BaBi$_{2}$Ta$_{2}$O$_{9}$ (barium bismuth tantalate) [Fmm2, No. 42] by HSE → unit-cell volume 1612 Å³, number of formula units Z 8
cuprous bromide-IV [P4/nmm, No. 129] by LDA → cell volume V (4 atoms) 79.19 Å³
PS$_{2}$ [C2/m, No. 12] by r²SCAN+D3(BJ) → unit-cell volume 253.5 Å³, number of formula units Z 4, volume per atom 21.13 Å³
P$_{2}$Se$_{2}$S [Cmc2$_{1}$, No. 36] by HSE06+D3 → conventional cell volume (Z = 4) 487.2 Å³
titanium lead silicide (Ti$_{10}$PbSi) [C2/m, No. 12] by SevenNet-0 (machine-learned potential) (remark: doubtful: it relaxed to a cell whose proportions differ from the given one's by over 8%) → cell volume 412.9 Å³, number of atoms in the cell 24, volume per atom 17.20 Å³
strontium gallium ruthenium oxide (Sr$_{2}$GaRuO$_{6}$) [C2/m, No. 12] by r²SCAN → unit cell volume (Z = 2) 237.4 Å³
Cs$_{4}$NaLiGa$_{2}$Cl$_{12}$ [R3m, No. 160] by GGA-PBE → conventional cell volume (hexagonal axes) 1744 Å³, number of formula units Z 3, volume per atom 29.07 Å³
intermetallic VRh [Cmmm, No. 65] by MACE-MPA-0 (machine-learned potential) → volume of the conventional unit cell 109.0 Å³, number of formula units Z 4